Simulation summary

According to DFT-r2SCAN, CaCuF4 in I4/mcm has a second-order elastic constant C11 of 129 GPa, a second-order elastic constant C12 of 59.7 GPa, a second-order elastic constant C13 of 61.5 GPa, a second-order elastic constant C33 of 173 GPa, a second-order elastic constant C44 of 33.7 GPa and a second-order elastic constant C66 of 44.8 GPa.
According to DFT-r2SCAN, Ag3BiF6 in P2_1/c has a second-order elastic constant C11 of 63.4 GPa, a second-order elastic constant C12 of 64.5 GPa, a second-order elastic constant C13 of 37.8 GPa, a second-order elastic constant C22 of 83.7 GPa, a second-order elastic constant C23 of 43.2 GPa and a second-order elastic constant C33 of 50.3 GPa.
At the DFT-r2SCAN level, Cr2Ni5Rh2 in C2/m shows a second-order elastic constant C44 of 139 GPa, a second-order elastic constant C55 of 141 GPa, a second-order elastic constant C66 of 140 GPa, a second-order elastic constant C15 of 7.1 GPa, a second-order elastic constant C25 of -4.9 GPa and a second-order elastic constant C35 of 6.2 GPa.
According to DFT-r2SCAN, Ba2CuGe3 in Fmmm has a second-order elastic constant C44 of 32.4 GPa, a second-order elastic constant C55 of 45.2 GPa and a second-order elastic constant C66 of 32.7 GPa.
At the DFT-r2SCAN level, Ti8VBi2 in C2/m shows a second-order elastic constant C46 of 0.3 GPa.
According to DFT-r2SCAN, MgPtZn3 in P2_1/m has a second-order elastic constant C44 of 38.5 GPa, a second-order elastic constant C55 of 38.7 GPa, a second-order elastic constant C66 of 50.4 GPa, a second-order elastic constant C15 of -0.2 GPa, a second-order elastic constant C25 of -8.3 GPa and a second-order elastic constant C35 of 19.8 GPa.
At the DFT-r2SCAN level, Ag2AlBS4 in I-4 shows a second-order elastic constant C16 of 0.0 GPa.
According to r²SCAN+rVV10, La3AsN in C2/m has a second-order elastic constant C11 of 91.5 GPa, a second-order elastic constant C12 of 36.5 GPa, a second-order elastic constant C13 of 35.2 GPa, a second-order elastic constant C22 of 110 GPa, a second-order elastic constant C23 of 32.4 GPa and a second-order elastic constant C33 of 70.1 GPa.